| formula | symmetry | system | method | result |
|---|---|---|---|---|
| monoclinic VZnRbCl$_6$ | No. 5 | - | r²SCAN+U+rVV10 shifted to the HSE06 gap | onset of direct absorption at 1 per μm 3.13 eV; calculated onset above band gap 0.10 eV; direct absorption at 589 nm 0.00 per μm; efficiency of an ideal solar cell 0.5 μm thick by direct absorption 1.0 % |
| tetragonal V$_2$Ti(101) surface | No. 139 | - | r²SCAN | surface energy 2.22 J/m² |
| tetragonal Be$_3$MgSe$_4$ | No. 121 | - | r²SCAN+rVV10 | bulk modulus 72 GPa |
| wolframite-type MnMoO4 | P2/c | - | GW (G0W0 from r²SCAN) | calculated least direct gap 2.21 eV; calculated band gap with spin-orbit coupling 2.09 eV; quasiparticle weight at valence top 0.68; quasiparticle weight at conduction bottom 0.72 |
| monoclinic Ga$_4$Fe$_3$ | No. 12 | 300 K | r²SCAN | frequency below which heat is carried in 100 nm grains (50%) 56 cm-1; frequency below which heat is carried in 100 nm grains (90%) 182 cm-1 |
| rhombohedral TiIn$_3$Sc$_3$Se$_8$ | No. 166 | - | r²SCAN+rVV10 | electrons per atom (filled shells, Se 4p) 4.7; band centre from the Fermi level (filled shells, Se 4p) -3.51 eV |
| Pna21 BiInO3(010) on F-43m CdS(110) | - | - | r²SCAN+rVV10 with HSE06 band edges | valence offset (film less substrate) -0.36 eV |
| monoclinic Ca$_2$MgB$_2$O$_6$ | No. 12 | - | r²SCAN | strongest infrared line 1314 cm-1; strongest infrared line's intensity 2270 km/mol; total infrared intensity 7863 km/mol; highest polar longitudinal frequency 1440 cm-1 |